At the vdW-DF-C09 level, ZnSn5O6 [P4mm] shows a volume of the unit cell (Z = 1) of 203.7 Å³ and a volume per atom of 16.98 Å³.

According to WC, CsVOCl4 [C2] has a cell volume of 394.6 Å³ and a number of formula units Z of 2.

At the DFT (r2SCAN) level, CdHgSTe [P3m1] shows a volume of the conventional unit cell of 122.3 Å³ and a number of formula units Z of 1.

According to PET-OMATPES (a learned potential that was trained on r2SCAN), at its own relaxed structure and not DFT's, B2 YAu has a volume of the unit cell (Z = 1) of 46.06 Å³.